Simulation summary

CHGNet 0.3.0 (machine-learned potential) predicts that Ge4HfSi4Ti2Zr (space group C2) has a conventional cell volume of 396.0 Å³, a number of formula units Z of 2 and a volume per atom of 16.50 Å³.
MACE-MPA-0 (machine-learned potential) gives the Ti-Ga compound Ti5Ga4 (space group P63/mcm) a cell volume of 289.2 Å³ and a number of atoms in the cell of 18.
DFT (LDA) gives GaGe2ScTe5 (space group P3m1) a cell volume (Z = 1) of 232.8 Å³.
BLYP predicts that V2Al (space group Cmcm) has a volume of the unit cell (Z = 4) of 174.9 Å³ and a volume per atom of 14.58 Å³.
optB88-vdW gives platinum indium phosphide (Pt5InP) (space group P4/mmm) a unit-cell volume (Z = 1) of 114.8 Å³.
DFT (LDA) gives In4S4SeTe (space group C2/m) a unit-cell volume (20 atoms) of 446.2 Å³.
PET-OMat-S (machine-learned potential) predicts that Li3Hg2SbO6 (space group C2/m) has a conventional cell volume of 294.2 Å³, a number of formula units Z of 2 and a volume per atom of 12.26 Å³.
DFT-PBEsol predicts that the Ni-Pd-Sn compound NiPd6Sn (space group Fm-3m) has a volume of the conventional unit cell of 470.4 Å³ and a number of atoms in the cell of 32.